compound  space group  case  functional  result
Ni2AgCu5  C2/m  +1% uniaxial strain along [001]  PET-OMat-S (machine-learned potential)  elastic strain energy 0.536 meV/atom; uniaxial stress (tension positive) 1.432 GPa
In2Al5As6Sb  R3m  -0.75% biaxial strain in the (0001) plane  r2SCAN+D3(BJ)  elastic strain energy 1.284 meV/atom; average in-plane stress (tensile positive) -1.126 GPa
TiMoRu2  P4/mmm  +0.8% biaxial strain in the (100) plane  PET-MAD-S 1.6 (machine-learned potential)  elastic strain energy 2.089 meV/atom; average in-plane stress (tensile positive) 2.887 GPa
yttrium mononitride (YN)  P63/mmc  +4.5% shear strain between [1-100] and [11-20]  PET-MAD-S 1.6 (machine-learned potential)  elastic strain energy 2.248 meV/atom; shearing stress 0.951 GPa